DFT results

- a-Zr₀.₈Hf₀.₂Ox: r2SCAN with HSE06's shift (remark: a learned potential made the glass) calculated Tauc bandgap E_g 5.135 eV, index of refraction (n) for 633 nm light 2.178
- NaTiO₅As (P2₁/c, monoclinic): HSE06 hybrid DFT calculated band gap 4.82 eV